Calculated properties

Compound	Space group	Functional	Spin magnetisation [T]
Co1 Ni2 Ti1	Amm2	r2SCAN with spin–orbit coupling	0.23
Fe2 Ni8 Sn1	C2/m	r2SCAN with spin–orbit coupling	0.95
C1 Co1 In1 Mn2	P4/mmm	r2SCAN with spin–orbit coupling	1.41
CoNi9Ge2	P4/mmm	r2SCAN with spin–orbit coupling	0.47
Ni2 Pd1	I4/mmm	r2SCAN with spin–orbit coupling	0.60
Co1 Hf1 Si1	Pnma	r2SCAN with spin–orbit coupling	0.22
Co1 Ni1 Sr1	Imma	r2SCAN with spin–orbit coupling	0.38
Ba1 F6 Sr1 V1	P-31c	r2SCAN with spin–orbit coupling	0.21
TiTaFe2	Fm-3m	r2SCAN with spin–orbit coupling	0.22
Co4 V3 Zn1	P4/mmm	r2SCAN with spin–orbit coupling	0.61
Fe1 Ge2 Zr6	P-62m	r2SCAN with spin–orbit coupling	0.19
Hf1 Pt6 V1	P4/mmm	r2SCAN with spin–orbit coupling	0.15
Co3 Fe1	Imma	r2SCAN with spin–orbit coupling	2.24
HfTiFe	Imma	r2SCAN with spin–orbit coupling	0.05
Co4 La1 P4 Y1	P4/mmm	r2SCAN with spin–orbit coupling	0.26
As4 Fe3 V1	Pm	r2SCAN with spin–orbit coupling	0.30
CuRhVS4	Imma	r2SCAN with spin–orbit coupling	0.12
Mn2 Pd5 Zn1	Pbam	r2SCAN with spin–orbit coupling	0.90
Al1 Mn5 Ta4	P4/mmm	r2SCAN with spin–orbit coupling	0.46